DFT results

Calculations on orthorhombic Tl2CuMgCl5 in Cmc21 with r2SCAN+rVV10 yield a mean Bader atomic volume of thallium of 29.2 Å³, a mean Bader atomic volume of copper of 15.4 Å³, a mean Bader atomic volume of magnesium of 5.7 Å³ and a mean Bader atomic volume of chlorine of 28.9 Å³.
Calculations on trigonal BiUTiO6 in P-31c with r2SCAN+U yield an abs(C_Q) for Ti of 8.71 MHz, a position of the highest-frequency peak in the titanium NQR spectrum of 1.87 MHz, an oxygen electric field gradient (V_zz) of 3.79 ×10²¹ V/m², an EFG asymmetry (O) of 0.65, an abs(C_Q) for O of 2.34 MHz and a position of the highest-frequency peak in the oxygen NQR spectrum of 0.657 MHz.
Calculations on IrAgSn4 in P4/mmm with PBEsol yield a density of states N(E) averaged over approximately E_F ± 0.4 eV of 0.435 states/eV per atom and a highest zone-center phonon frequency of the computed cell of 166.3 cm-1.
Calculations on NbGe in Cmcm with r2SCAN yield a mass density of 8.22 g/cc, an energy above the lowest-energy combination of other phases of 185 meV/atom, a cohesion energy of 5.43 eV per atom and an electronic density of states at the Fermi level N(E_F) of 0.65 per eV per atom.
Calculations on triclinic Zr15ReO32 in P1 with r2SCAN (remark: the magnetic order is undecided) yield a max. atomic moment of 1.39 μ_B, a magnetization of 0.06 T and a magnetic energy difference ΔE = E_other − E_FM (lowest-energy other order) of 0.0 meV per magnetic atom.
With r2SCAN with HSE06 band edges, we obtain for 6H-SiC(0001) with a Ru2B3 overlayer (remark: this method failed its lab check) an E_c − E_F at the interface of -0.23 eV and an E_F − E_v at the interface of 3.14 eV.
With r2SCAN+rVV10 shifted to the HSE06 gap, we obtain for C2H8N10O2 in P21/c a refractive index n (λ → ∞) of 1.80, a high-frequency dielectric constant of 3.26, an optical constant n at 589 nm of 1.85, a zero-frequency electronic birefringence Δn(0) of 0.424, a Δn at 589 nm of 0.473 and a ν_d of 22.
With r2SCAN+U, we obtain for orthorhombic Y3UO7 in Cmcm a hole effective density of states (Nv) at 300 K of 8e+20 per cm³, a separation of the two highest valence bands in the VBM spin channel of 0.00 eV and a magnitude of the VBM offset between spin channels of 0.91 eV.
With r2SCAN, we obtain for monoclinic Zr3Pt2Si4 in C2/m (+1.5% biaxial strain in the (010) plane) a density of states N(E) averaged over approximately E_F ± 0.2 eV of 0.280 states/eV per atom, a ΔE vs. the undeformed cell of 5.476 meV/atom and an avg. in-plane stress (+ = tension) of 3.336 GPa.
With rev-vdW-DF2, we obtain for tetragonal Ca2AuAg in P4/mmm a density of states N(E) averaged over approximately E_F ± 0.2 eV of 0.704 states/eV per atom and an avg. Fermi velocity v_F of 6.130 10⁵ m/s.
Calculations on orthorhombic Mg2ZrIn3 in Cmmm with r2SCAN yield a 4d-projected electron count per Zr site in the occupied bands of 3.4, a barycentre of the filled part of the Zr 4d band referenced to the Fermi energy of -1.70 eV, a 5s-projected electron count per In site in the occupied bands of 1.2, a barycentre of the filled part of the In 5s band referenced to the Fermi energy of -5.93 eV, a 5p-projected electron count per In site in the occupied bands of 2.6 and a barycentre of the filled part of the In 5p band referenced to the Fermi energy of -3.02 eV.
Calculations on orthorhombic TiSe5 in Cmcm with r2SCAN+D4 yield a sliding energy barrier of 2.82 meV/Å^2 and an interlayer sliding barrier (at the harder gap if there are two) of 2.82 meV/Å^2.
With HSE06, we obtain for orthorhombic Ag2InSnS4 in Pmn21 a calculated band gap with SOC of 0.00 eV.
With r2SCAN, we obtain for orthorhombic CaRhAl in Cmcm a net magnetization of 0.0 μ_B/atom.
With r2SCAN, we obtain for 2H-CuAlO2 in P63/mmc (at 300 K) a median mean free path of heat-carrying phonons of 78 nm, a median group velocity v_g of the heat carriers of 4.9 km s⁻¹ and a median lifetime of the phonons responsible for heat conduction of 16 ps.
Calculations on hexagonal BN(0001) on top of hexagonal Si3N4(10-10) with r2SCAN+rVV10 yield a work of separation W_sep of 0.556 J/m², a minimum distance across the interface d_min of 2.00 Å and a dipole-induced potential shift at the interface of -1.70 eV.
Calculations on orthorhombic CeCu2Al5 in Immm with r2SCAN yield a magnetization of 0.083 T and a degree of spin polarisation at the Fermi energy of 4 %.
Calculations on triclinic SrVMoO6 in P1 with r2SCAN+U yield a strontium electric field gradient (V_zz) of 3.26 ×10²¹ V/m², an EFG asymmetry (Sr) of 0.86, an abs(C_Q) for Sr of 24.0 MHz, a position of the highest-frequency peak in the strontium NQR spectrum of 3.76 MHz, a vanadium electric field gradient (V_zz) of 5.46 ×10²¹ V/m² and an EFG asymmetry (V) of 0.03.
Calculations on triclinic CuC2NH2Br in P-1 with r2SCAN+rVV10 yield a maximum phonon frequency of 3180 cm-1, a phonon band centre of 853 cm-1, a Debye temperature θ_D from the average phonon frequency of 1636 K, a largest frequency gap in the phonon band structure of 1543 cm-1, a phonon zero-point energy E_ZP of 158.6 meV/atom and an isochoric specific heat capacity (298 K) of 0.497 J/g·K.
Calculations on rhombohedral FeSeF7 in R-3m with r2SCAN+U+rVV10 yield a volume of 18 Å³ per atom.
Calculations on rhombohedral As2Te2S in R-3m with perturbation theory (r2SCAN) yield an electronic dielectric constant supplied to AMSET of 28.2.
With PBEsol, we obtain for rhombohedral RbLaO2 in R3m (remark: doubtful) a hole effective mass m_h* harmonically averaged over directions of 2.785 m_e.
With TM, we obtain for NbMoSe4 in P-3m1 (-0.75% uniaxial strain along [11-20]) a density of states N(E) averaged over approximately E_F ± 0.4 eV of 0.393 states/eV per atom.
With r2SCAN, we obtain for monoclinic BaMnFeS4 in C2/m a mass density of 3.63 g/cc, an energy above the lowest-energy combination of other phases of 307 meV/atom and a cohesion energy of 4.08 eV per atom.
With r2SCAN, we obtain for Sc8As3Se4S in R-3m an unscreened Drude plasma frequency ħω_p of 3.92 eV, a smallest eigenvalue of the unscreened plasma frequency tensor of 3.37 eV, a lowest plasmon energy of 1.65 eV, a transparency window width above the plasmon energy of 0.00 eV, a fraction of incident sunlight absorbed by an opaque specimen of 55 % and a luminous transmittance of a 10 nm thick film of 62 %.
Calculations on substitutional indium on the nickel site (In_Ni) (site 2 of 2) in orthorhombic nickel orthovanadate in Cmce (1 in 6) with r2SCAN yield a unit-cell parameter a of 5.970 Å, a b lattice parameter of 11.54 Å, a unit-cell edge length c of 8.251 Å, a mean dopant-site bond length (CN = 6) of 2.138 Å and a change in average atomic volume of 3.772 %.
With MACE-MPA-0 (machine-learned potential), we obtain for SrTiPd2Al in I-4m2 a min. optical phonon freq. at Γ (imag. as negative) of 98.48 cm-1.
With HSE06, we obtain for Rb4HgPu3S8 in R-3m a calculated single-spin-channel band gap of 2.12 eV.
Calculations on orthorhombic Y2InGaN4 in Amm2 with HSE06 yield a calculated bandgap energy of 1.6 eV.
Calculations on rhombohedral Ni2CrAl3O8 in R-3m with PET-OMat-S (machine-learned potential) (remark: without LO-TO splitting) yield a maximum zone-center phonon frequency (no LO-TO splitting) of 715 cm-1.
Calculations on triclinic Ca3SiO4Br2 in P-1 with r2SCAN yield an electron effective mass for density of states calculations of 0.41 m_e, an effective DOS N_c (T = 300 K) of 6.6e+18 per cm³, an energy separation between the two lowest conduction bands of 0.48 eV, a hole effective mass of 3.3 m_e, a valence-band density-of-states effective mass of 6.6 m_e and a hole effective density of states (Nv) at 300 K of 4.2e+20 per cm³.
With r2SCAN, we obtain for orthorhombic BaIn2O4 in Pnma (at 600 K) a lattice thermal conductivity (k_L) of 3.1 W/(m K), a lattice thermal conductivity without isotope scattering of 3.1 W/(m K), a lattice thermal conductivity including grain-boundary scattering (100 nm grains) of 2.6 W/(m K), a lattice component of thermal diffusivity of 1.1 mm²/s, a ρc_v of 2.78 MJ/(m³ K) and a C_v-weighted anharmonic phonon linewidth as % of frequency of 4.9.